First-principles data

When a beta-AlF$_{3}$(010) slab (terminated by a half-occupied layer of Al, with F beneath) is calculated with DFT (r2SCAN), the filled surface-state level above E$_{v}$ is 1.11 eV and the isotropic part of the surface stress tensor (positive for tension) is 0.4 N/m. We ran r2SCAN+rVV10 on a C$_{2}$H$_{5}$CdN$_{3}$O$_{5}$S(1$\bar{1}$2) slab [No. 2] (O-terminated, with HO beneath) and found that its filled surface-state level above E$_{v}$ is 0.53 eV, its unoccupied surface-state depth (E$_{c}$ − E$_{ss}$) is 0.23 eV and its isotropic part of the surface stress tensor (positive for tension) is 0.7 N/m. When a BiMgVO$_{5}$(10$\bar{2}$) slab [No. 14] (terminated by a half-occupied layer of O, with a half-occupied layer of O and Mg beneath) is calculated with DFT (r2SCAN), the filled surface-state level above E$_{v}$ is 0.34 eV and the isotropic part of the surface stress tensor (positive for tension) is 0.0 N/m. We ran DFT (r2SCAN) on a RuP$_{3}$(001) slab [No. 2] (P-terminated, with Ru beneath) and found that its filled surface-state level above E$_{v}$ is 0.35 eV, its unoccupied surface-state depth (E$_{c}$ − E$_{ss}$) is 0.66 eV and its isotropic part of the surface stress tensor (positive for tension) is 1.4 N/m. We ran r2SCAN+U on a CeB$_{2}$O$_{4}$Cl(010) slab [No. 2] (Cl-terminated, with Ce, O and O beneath) and found that its filled surface-state level above E$_{v}$ is 0.10 eV and its isotropic part of the surface stress tensor (positive for tension) is -0.5 N/m. When a type-I clathrate Si(211) slab (terminated by a half-occupied layer of Si, with a half-occupied layer of Si, a half-occupied layer of Si and Si beneath) is calculated with DFT (r2SCAN), the filled surface-state level above E$_{v}$ is 0.65 eV, the unoccupied surface-state depth (E$_{c}$ − E$_{ss}$) is 0.62 eV and the isotropic part of the surface stress tensor (positive for tension) is -0.4 N/m. When a LaCuOTe(102) slab [No. 129] (CuO-terminated, with Te beneath) is calculated with DFT (r2SCAN), the filled surface-state level above E$_{v}$ is 0.34 eV and the isotropic part of the surface stress tensor (positive for tension) is 1.1 N/m. We ran DFT (r2SCAN) on a double perovskite Sr$_{2}$CaIrO$_{6}$(10$\bar{1}$) slab (O-terminated, with O beneath) and found that its filled surface-state level above E$_{v}$ is 0.51 eV and its isotropic part of the surface stress tensor (positive for tension) is 0.3 N/m. When a Cs$_{2}$KMoF$_{6}$(110) slab [No. 225] (terminated by 2 F, with Cs$_{2}$KMoF$_{2}$ beneath) is calculated with r2SCAN+U, the filled surface-state level above E$_{v}$ is 0.64 eV, the unoccupied surface-state depth (E$_{c}$ − E$_{ss}$) is 0.45 eV and the isotropic part of the surface stress tensor (positive for tension) is 0.0 N/m. When a Cs$_{3}$CoCl$_{5}$(100) slab [No. 140] (Cs-terminated, with 2 Cl beneath) is calculated with r2SCAN+U+rVV10, the filled surface-state level above E$_{v}$ is 0.14 eV and the isotropic part of the surface stress tensor (positive for tension) is 0.2 N/m. When a FeNbO$_{4}$(010) slab [No. 12] (FeNbO$_{4}$-terminated, with FeNbO$_{4}$ beneath) is calculated with r2SCAN+U, the filled surface-state level above E$_{v}$ is 0.21 eV and the isotropic part of the surface stress tensor (positive for tension) is 1.8 N/m. We ran r2SCAN+U on the (100) surface of In2VO5 [Pna21] (ending in 2 O over InV) and found that its filled surface-state level above E$_{v}$ is 0.22 eV and its isotropic part of the surface stress tensor (positive for tension) is 1.5 N/m. When the (110) surface of CuHg2AlS4 [I-4] (ending in half a plane of CuHg over S) is calculated with DFT (r2SCAN), the filled surface-state level above E$_{v}$ is 0.23 eV and the isotropic part of the surface stress tensor (positive for tension) is 0.1 N/m. We ran DFT (r2SCAN) on a cubic SrSnO$_{3}$(110) slab (terminated by a half-occupied layer of O, with SrSnO beneath) and found that its filled surface-state level above E$_{v}$ is 0.30 eV, its unoccupied surface-state depth (E$_{c}$ − E$_{ss}$) is 0.15 eV and its isotropic part of the surface stress tensor (positive for tension) is 1.0 N/m.